Calculated properties

[r²SCAN] MgPd–Si(111) interface: interface energy per unit area = 0.44 J/m²
[r²SCAN] V3B2 on diamond(001): interface energy per unit area = 3.88 J/m²
[r²SCAN] GdB2–6H-SiC(0001) interface: interface energy per unit area = 1.53 J/m²
[r²SCAN] WN on GaN(000-1): interface energy per unit area = -0.49 J/m²
[r²SCAN] Sn–CdSe(000-1) interface: interface energy per unit area = 0.28 J/m²
[r²SCAN] ScIn3–6H-SiC(0001) interface: interface energy per unit area = 1.21 J/m²
[r²SCAN] NiGe–Si(111) interface: interface energy per unit area = 0.428 J/m²
[r²SCAN] Ti3Au–InAs(110) interface: interface energy per unit area = 0.00 J/m²
[r²SCAN] FeB4–AlGaN2(0001) interface: interface energy per unit area = 1.65 J/m²
[r²SCAN] Ir2Si–Si(111) interface, with C segregation: interface energy per unit area = 0.20 J/m²
[r²SCAN] Ta2C–AlN(000-1) interface: interface energy per unit area = 1.83 J/m²
[r²SCAN] YNi on GaN(000-1): interface energy per unit area = 0.04 J/m²
[r²SCAN] ZrMo2–H-terminated diamond(001) interface: interface energy per unit area = 2.62 J/m²
[r²SCAN] ZrNi2Si2 on 6H-SiC(000-1): interface energy per unit area = 1.45 J/m²
[r²SCAN] NbRh–ZnO(0001) interface: interface energy per unit area = -1.49 J/m²
[r²SCAN] Lu–InAs(001) interface: interface energy per unit area = -2.66 J/m²
[r²SCAN] Cu–ZnTe(110) interface: interface energy per unit area = 1.07 J/m²
[r²SCAN] MgB2 on Si(001): interface energy per unit area = 0.90 J/m²
[r²SCAN] Ru2B3–CdSe(000-1) interface: interface energy per unit area = 1.06 J/m²
[r²SCAN] HfB2–Ge(001) interface: interface energy per unit area = 2.02 J/m²
[r²SCAN] Y2C–InP(001) interface: interface energy per unit area = -2.36 J/m²
[r²SCAN] PtSn2–F-terminated diamond(111) interface: interface energy per unit area = -5.20 J/m²
[r²SCAN] Ta2AlC on CdZnTe2(001): interface energy per unit area = 0.81 J/m²
[r²SCAN] Ca5Au2–Si(110) interface: interface energy per unit area = 0.25 J/m²
[r²SCAN] Sc2Sb–c-BN(001) interface: interface energy per unit area = 0.80 J/m²
[r²SCAN] AuPb2–Si(111) interface: interface energy per unit area = 0.62 J/m²
[r²SCAN] Cr3Si–ZnTe(110) interface: interface energy per unit area = 2.27 J/m²
[r²SCAN] NiSi2 on Si(001), with segregated Sn: interface energy per unit area = 0.66 J/m²
[r²SCAN] YIr–H-terminated diamond(111) interface: interface energy per unit area = -0.06 J/m²
[r²SCAN] LaRu2 on InAlAs2(110): interface energy per unit area = -1.02 J/m²
[r²SCAN] WC–Ge(001) interface: interface energy per unit area = 2.51 J/m²
[r²SCAN] AuCu on AlN(000-1): interface energy per unit area = 1.81 J/m²